Q: What does r²SCAN+rVV10 give for BiInTeS2 in P2_1/m?
A: The calculated lowest direct energy gap with spin–orbit effects is 1.25 eV.

Task: estimate the r²SCAN result for Cu2HgSnS4 in I-42m.
Answer: Cu–S nearest-neighbor distance 2.31 Å, Sn–S nearest-neighbor distance 2.44 Å and Hg–S nearest-neighbor distance 2.57 Å

Task: estimate the r²SCAN+rVV10 result for Ba2Pt4Bi3Sb in P-4m2.
Answer: ρ_calc 11.7 g/cm³

Q: What does r²SCAN give for BaSm2FeS5 in I4/mcm?
A: The shear modulus of elasticity is 38.9 GPa, the Young modulus is 98.3 GPa, the Poisson's ratio σ is 0.26, the ρ_calc is 5.30 g/cm³, the bulk modulus is 69.0 GPa and the elastic anisotropy (universal index) is 0.06.

Q: What does HSE06+SOC give for n-type carriers in La3NbO7 in Pnma?
A: The thermoelectric power (TEP) at 600 K with doping of 1e+18 per cubic centimetre is -726 uV/K, the thermoelectric power (TEP) at 600 K with doping of 1e+19 per cubic centimetre is -528 uV/K, the thermoelectric power (TEP) at 600 K with doping of 1e+20 per cubic centimetre is -330 uV/K and the thermoelectric power (TEP) at 600 K with doping of 1e+21 per cubic centimetre is -136 uV/K.

Task: estimate the r²SCAN result for La2Zn15In2 in R-3m.
Answer: density of electronic states at ε_F 0.21 per eV per atom

Task: estimate the r²SCAN+rVV10 result for the face-centered cubic gold(100)/orthorhombic thallium(III) fluoride (010) interface.
Answer: minimum interfacial distance 2.34 Å and dipole-induced potential shift at the interface -2.14 eV

Q: What does r²SCAN give for Sr2Pd4Ga3Si in P-4m2 (remark: metallic, and in good metals electrons carry most of the heat)?
A: The Pugh's ratio B/G is 4.04, the v_l is 4.11 km s⁻¹, the shear sound velocity is 1.77 km s⁻¹, the Debye-averaged speed of sound is 2.00 km s⁻¹, the θ_Debye is 221 K and the minimum lattice thermal conductivity κ_min is 0.59 W m-1 K-1.

Q: What does r²SCAN give for CaCu2Al2 in I4/mmm?
A: The σ_abs/V for a small spherical nanoparticle in water at λ = 400–700 nm is 25 μm²/μm³ and the σ_abs/V for a small spherical nanoparticle in water at λ = 700–1350 nm is 3.7 μm²/μm³.

Task: estimate the r²SCAN result for Ca2Mg3Pt2Ga in Cm.
Answer: Pt–Ga nearest-neighbor distance 2.62 Å, Mg–Pt nearest-neighbor distance 2.66 Å and Ca–Pt nearest-neighbor distance 2.93 Å

Q: What does vdW-DF3-opt2 give for Ta3Sc2Zn in P4/mmm?
A: The electronic density of states near the Fermi level (within about 0.2 eV) is 0.989 states/eV per atom.

Task: estimate the r²SCAN result for NiTeSe3 in C2/m.
Answer: calculated band-gap energy 0.00 eV